Computed values

r2SCAN meta-GGA predicts that L12 LaTl₃ has a states at the Fermi level of 0.54 per eV per atom.
HSE06 hybrid DFT gives the C_N–Oᵢ pair in beta-silicon nitride (P6₃/m) (remark: the host may rearrange around C_N–O_i(-3)) a transition level above valence band (-1/-3) of 4.13 eV and a transition level below conduction band (-1/-3) of 1.64 eV.
HSE06 hybrid DFT gives the Ti_Mg–Hᵢ pair in magnesia a transition level above valence band (0/-1) of 5.58 eV and a transition level below conduction band (0/-1) of 0.97 eV.
r2SCAN+U+rVV10 gives ordered Cs₁.₅K₀.₅MnBr₄ (P-3m1) an electron effective mass of 0.51 m_e.
r2SCAN meta-GGA predicts that Pb₃SnSe₄ (Cmmm) has a bulk modulus of 52 GPa.
r2SCAN meta-GGA predicts that Ni₅Cu (Amm2) has a field gradient Vzz (Cu) of 0.40 ×10²¹ V/m², a field gradient's asymmetry (Cu) of 0.99, a quadrupole coupling size (Cu) of 2.15 MHz and a highest NQR line (Cu) of 1.24 MHz.
HSE06 hybrid DFT gives ordered AlAs₀.₂₅P₀.₂₅Sb₀.₅ (P2/m) (remark: doubtful: it includes the strain energy of another functional's geometry) an energy of mixing from Al2AsSb and Al2PSb in the R-3m structure of 3.564 meV/atom.
r2SCAN with HSE06 band edges predicts that the P_Al defect in ordered Ga₀.₈₇₅Al₀.₁₂₅P (F-43m) (in the growth limit that most favours this defect) has a formation energy with Fermi level in mid gap of 1.81 eV.
r2SCAN meta-GGA predicts that Sc₆MgPt₅ (Immm) has a formation energy of -1.13 eV/atom.
revTPSS gives niobium metal a magnetic moment of 0.00 μB/atom.
r2SCAN meta-GGA gives Pt2AuIn2 (P4/mbm) a states at the Fermi level of 0.33 per eV per atom.
r2SCAN meta-GGA gives Sc₄Co₂RhGa (R-3m) a mean Bader charge (Sc) of 1.49 e, a mean Bader charge (Co) of -1.19 e, a mean Bader charge (Rh) of -2.09 e and a mean Bader charge (Ga) of -1.49 e.
DFT-LDA predicts that the (111) surface of Rb2OsF6 (Fm-3m) (14.9 Å film) has a density of states within about 0.2 eV of the Fermi level of 0.886 states/eV per atom, a spin polarisation near the Fermi level of -100 % and a largest spin moment on one atom of 1.536 μB.
r2SCAN with HSE06 band edges gives interstitial F in CaSnF6 (Fm-3m) a unpaired electrons (charge 0) of 1 and a unpaired electrons (charge -1) of 0.00.
DFT (PBEsol) gives MgPb₃SnTe₅ (R3m) (R3m-ordered, unlike-pair fraction 7%) a formation energy of -0.44 eV/atom.
r2SCAN+rVV10 gives ZnSnSb₂(110) grown on InGaSb₂(100) [zincblende (110)] (remark: not checked against measurements) a valence offset (film less substrate) of 0.03 eV and a conduction offset (film less substrate) of 0.23 eV.
r2SCAN+rVV10 predicts that the neutral Fe_Ga defect in Cr₂FeGaN (P4/mmm) (simulation box of 30 atoms) (remark: doubtful: the cells may differ in a second way, such as a distortion that only some of them made, so their differences needn't come from the stated change) has a density of states within about 0.4 eV of the Fermi level of 0.638 states/eV per atom and a spin polarisation near the Fermi level of -8.61 %.
r2SCAN meta-GGA predicts that AlOsO₄ (P2₁/c) has a magnetic moment of 0.00 μB/atom.
optB88-vdW predicts that Fr₂AgBiBr₃Cl₃ (Fmm2) has a volume of 34.2 Å³/atom.
r2SCAN shifted to the HSE06 gap predicts that pseudobrookite-type Sc₂TiO₅ has a refractive index at long wavelengths of 2.02, an electronic permittivity of 4.08, a refractive index at 589 nm of 2.07, a birefringence at long wavelengths of 0.041, a birefringence at 589 nm of 0.044 and a Abbe number of 31.
GW (G0W0 from r2SCAN) gives ZnScRhO₄ (Imma) a computed band gap of 2.49 eV.
r2SCAN+rVV10 gives ThTeS (Pnma) a volume of 26.3 Å³/atom.
r2SCAN meta-GGA gives Nb₁₂VAl₃ (Pmmm) a states at the Fermi level per eV per atom of its element (Nb 4d) of 1.11, a states at the Fermi level per eV per atom of its element (V 3d) of 0.94 and a states at the Fermi level per eV per atom of its element (Al 3p) of 0.29.
r2SCAN+rVV10 gives the (110) surface of RuCuAl₃ (I4mm) (4.4-Å-thick slab) (remark: doubtful) a density of states within about 0.2 eV of the Fermi level of 0.461 states/eV per atom.